With DFT (PBE), we obtain for α-cristobalite silica (remark: doubtful) a cell volume V of 182.4 Å³, a number of atoms in the cell of 12 and a volume per atom of 15.20 Å³.
Calculations on Hg3Cd2Se5 (R3m) with SevenNet-0 (machine-learned potential) yield a cell volume V (hexagonal axes) of 914.9 Å³, a number of formula units Z of 3 and a volume per atom of 30.50 Å³.
With r2SCAN+rVV10, we obtain for CaMgPb (Pnma) a cell volume V (Z = 4) of 328.8 Å³.
Calculations on Hf5Mn3 (P4/mmm) with r2SCAN meta-GGA yield a cell volume V (8 atoms) of 137.9 Å³.
Calculations on Nb3Mo (P4/mmm) with r2SCAN meta-GGA yield a cell volume V (Z = 1) of 69.20 Å³ and a volume per atom of 17.30 Å³.
Calculations on CsCl-type InPd with mBEEF yield a cell volume V of 34.45 Å³ and a number of atoms in the cell of 2.
Calculations on MgNb2Ir3 (P4/mmm) with HSE06 hybrid DFT yield a cell volume V (Z = 1) of 92.70 Å³.
With r2SCAN+D3(BJ), we obtain for β-BiI (C2/m) a cell volume V (Z = 8) of 654.3 Å³ and a volume per atom of 40.89 Å³.